Computed values

* Zn2Mg3Sc3 [#160]: r²SCAN resistivity–mean free path product along the worst axis 24.1 ×10⁻¹⁶ Ω m²
* CuRhNi2Sc4 [#166]: r²SCAN resistivity–mean free path product along the worst axis 11.2 ×10⁻¹⁶ Ω m²
* Zn3Au [#194]: r²SCAN resistivity–mean free path product along the worst axis 9.92 ×10⁻¹⁶ Ω m²
* Au5Sb3 [#123]: r²SCAN resistivity–mean free path product along the worst axis 12.5 ×10⁻¹⁶ Ω m²
* Ba2CuAu6Ga [R-3m]: r²SCAN resistivity–mean free path product along the worst axis 30.5 ×10⁻¹⁶ Ω m²
* Sr4AgAu3 [Pmm2]: r²SCAN resistivity–mean free path product along the worst axis 27.3 ×10⁻¹⁶ Ω m²
* Sr2CaLaS4 [P2/m]: r²SCAN+rVV10 resistivity–mean free path product along the worst axis 35.4 ×10⁻¹⁶ Ω m²
* ZrNaS2 [#166]: r²SCAN resistivity–mean free path product along the worst axis 159 ×10⁻¹⁶ Ω m²
* Al7Ni2Ca3 [#166]: r²SCAN resistivity–mean free path product along the worst axis 18.1 ×10⁻¹⁶ Ω m²
* Pt12Sc2Ge7 [#174]: r²SCAN resistivity–mean free path product along the worst axis 34.1 ×10⁻¹⁶ Ω m²
* Cu2La3SrO8 [#38]: r²SCAN resistivity–mean free path product along the worst axis 825 ×10⁻¹⁶ Ω m², current spin polarization -100 %
* Al5Ni2Ti4 [#10]: r²SCAN resistivity–mean free path product along the worst axis 31.8 ×10⁻¹⁶ Ω m²
* Nb6Mo5Ru [Immm]: r²SCAN resistivity–mean free path product along the worst axis 10.2 ×10⁻¹⁶ Ω m²
* Ta4InC2As [P-6m2]: r²SCAN resistivity–mean free path product along the worst axis 32.1 ×10⁻¹⁶ Ω m²
* Sn3Ir4Si [#6]: r²SCAN resistivity–mean free path product along the worst axis 24.6 ×10⁻¹⁶ Ω m²
* Bi7Sb3 [#160]: r²SCAN+rVV10 resistivity–mean free path product along the worst axis 115 ×10⁻¹⁶ Ω m²